Simulation summary

Formula, Space group, Case, Theory, Heat of solution of Bi [eV], Heat of solution of Bi at saturation [eV], Change of volume by one atom of Bi [Å³]
Co28Al, I-43m, dilute Bi solute, r²SCAN, 2.13, 2.13, 10.1